Calculated properties

At the r²SCAN level, Y3MgCo4 (space group Pmm2) shows a density of 5.55 g/cm3, an E_coh of 4.15 eV atom⁻¹ and a density of states at the Fermi level of 0.55 per eV per atom.
At the r²SCAN level, K2FeF6 (space group C2/m) shows a density of 3.27 g/cm3, a formation energy with respect to competing phases of -28 meV per atom and an E_coh of 4.01 eV atom⁻¹.